DFT results

Compound	Space group	Method	Share of the positive part of the expansion at 300 K that modes with a negative Grüneisen parameter cancel, by r2SCAN [%]	Mean linear thermal expansion at 300 K in the full quasi-harmonic approximation by r2SCAN [10⁻⁶/K]	Estimated high-temperature thermal pressure coefficient by r2SCAN [MPa/K]
La6FeSn2	Fm-3m	r2SCAN	1	15.7	1.73